Simulation summary

At the r2SCANh level, SnP2S6 (space group R3) shows a conventional cell volume (hexagonal axes, Z = 3) of 644.2 Å³.
At the PET-MAD-S 1.6 (machine-learned potential) level, MgSSe$_2$TeZn$_3$ (space group Cm, monoclinic) shows a conventional cell volume of 387.0 Å³ and a number of formula units Z of 2.
According to LDA, CNTaV (space group P$\bar{6}$m2, hexagonal) has a conventional cell volume (4 atoms) of 45.24 Å³.
At the r2SCAN+U level, CoNaO$_4$Ta (space group C2/m, monoclinic) shows a conventional cell volume (28 atoms) of 333.5 Å³.